DFT results

According to r2SCAN, a neutral Zn vacancy in Mg2ZnSeS2 in Cmc21 has a vacancy-induced change in total magnetic moment of 0.00 μB. According to r2SCAN, a neutral Pt vacancy in Ta5NbIr4Pt2Al4Sb2 in C222 has a vacancy-induced change in total magnetic moment of 0.00 μB. At the r2SCAN level, the point defect $\mathrm{V_{Ni}}^{0}$ in Ni1 Si2 Tm1 in Cmcm (remark: 4f moments left out) shows a vacancy-induced change in total magnetic moment of 0.00 μB. According to r2SCAN, the point defect $\mathrm{V_{N}}^{0}$ in Ca1 Hf6 Li18 Mg2 N24 Zr6 in C2/m has a vacancy-induced change in total magnetic moment of 0.00 μB. At the r2SCAN level, a neutral Fe vacancy in Fe2RuAl2Si3 in P-1 shows a vacancy-induced change in total magnetic moment of 1.4 μB. According to r2SCAN, the point defect $\mathrm{V_{O}}^{0}$ in Ga1 Mn2 O6 in P4$_{2}$/mnm has a vacancy-induced change in total magnetic moment of 0.77 μB. At the r2SCAN level, a neutral Si vacancy in BaGd2Si3O10 in P21/m shows a vacancy-induced change in total magnetic moment of 0.00 μB. According to r²SCAN+U, the point defect $\mathrm{V_{O}}^{0}$ in Cr1 O6 Ta1 Ti1 in P4$_{2}$nm has a vacancy-induced change in total magnetic moment of 0.00 μB.